Calculations on NpRu2 (#227) with PET-OMat-S (machine-learned potential) yield a cell volume (24 atoms) of 415.8 Å³.
With r²SCAN, we obtain for RbBrF6 (#166) a cell volume (hexagonal axes) of 389.1 Å³ and a number of atoms in the cell of 24.
With SCAN+rVV10, we obtain for Ta4Ti3 (#191) a cell volume of 120.7 Å³, a number of atoms in the cell of 7 and a volume per atom of 17.24 Å³.
Calculations on LaRu4P12 (#204) with BEEF-vdW yield a cell volume (Z = 2) of 535.5 Å³.
With GGA-PBEsol, we obtain for CdHgZn2Te4 (#8) a cell volume of 495.8 Å³, a number of atoms in the cell of 16 and a volume per atom of 30.99 Å³.
With LDA, we obtain for In2GaAl3Sb6 (#8) a cell volume (Z = 2) of 723.7 Å³.
With r²SCAN, we obtain for RbNaCu2Se2 (#164) a cell volume of 137.0 Å³ and a number of formula units Z of 1.
With r2SCAN+U, we obtain for Rb5Mn6F17 (#65) a cell volume (56 atoms) of 847.8 Å³ and a volume per atom of 15.14 Å³.
With r2SCAN+rVV10, we obtain for Hf2GeS4Se2 (#8) a cell volume (Z = 2) of 419.9 Å³.
Calculations on Ti5CuSn3 (#193) with r²SCAN yield a cell volume (18 atoms) of 321.1 Å³ and a volume per atom of 17.84 Å³.
Calculations on MnIn2Te3Se (Pmm2) with r2SCAN+rVV10 yield a cell volume of 697.2 Å³, a number of formula units Z of 3 and a volume per atom of 33.20 Å³.
With r²SCAN, we obtain for Al4BP5 (#160) a cell volume (hexagonal axes, 30 atoms) of 565.7 Å³.
With MACE-MPA-0 (machine-learned potential), we obtain for BaAu4P2 (#166) a cell volume (hexagonal axes, 21 atoms) of 452.6 Å³ and a volume per atom of 21.55 Å³.
Calculations on PtCu5Zn6 (#71) with r²SCAN yield a cell volume of 307.2 Å³ and a number of atoms in the cell of 24.
With r2SCAN+D3, we obtain for delafossite CoPdO2 (R-3m) a cell volume (hexagonal axes) of 121.6 Å³ and a number of formula units Z of 3.
Calculations on ScAg2Zn9 (#166) with r²SCAN yield a cell volume (hexagonal axes) of 550.1 Å³ and a number of atoms in the cell of 36.
With r2SCAN+D3(BJ), we obtain for SbTe2 (#12) a cell volume of 817.1 Å³, a number of atoms in the cell of 24 and a volume per atom of 34.05 Å³.
Calculations on LaO2 (#38) with MACE-MPA-0 (machine-learned potential) yield a cell volume of 189.0 Å³ and a number of formula units Z of 4.
With GGA-PBEsol, we obtain for Cs2PdBr4 (#139) a cell volume (Z = 2) of 574.7 Å³ and a volume per atom of 41.05 Å³.
With MACE-MPA-0+D3(BJ) (machine-learned potential), we obtain for Li2MgCdAs2 (P-4m2) a cell volume of 117.9 Å³ and a number of atoms in the cell of 6.
Calculations on TaSi2P4 (#160) with r2SCAN+D4 yield a cell volume (hexagonal axes) of 404.9 Å³ and a number of atoms in the cell of 21.
Calculations on CsSbS2 (#8) with r2SCAN+rVV10 yield a cell volume of 233.5 Å³, a number of formula units Z of 2 and a volume per atom of 29.19 Å³.
Calculations on CsRb2I3 (#164) with r2SCAN+D3(BJ) yield a cell volume of 264.7 Å³ and a number of atoms in the cell of 6.
With GGA-PBEsol, we obtain for ScTi3Be2Si4 (#8) a cell volume of 273.2 Å³ and a number of atoms in the cell of 20.